First-principles data

Compound; Space group; Method; Remark; Result
Si2CN4; Aea2; PET-MAD-S 1.6 (machine-learned potential); -; "volume of the conventional unit cell 369.3 Å³; number of atoms in the cell 28; volume per atom 13.19 Å³"
SbNiO3; R-3c; MACE-MPA-0 (machine-learned potential); doubtful: it relaxed to a cell whose proportions differ from the given one's by over 8%; "unit cell volume (hexagonal axes) 362.0 Å³; number of atoms in the cell 30; volume per atom 12.07 Å³"
BaSrPdH4; Pnma; r²SCAN; -; cell volume (Z = 4) 437.4 Å³
TiSn3O8; Immm; PET-MAD-S 1.6 (machine-learned potential); -; "unit cell volume 280.4 Å³; number of formula units Z 2"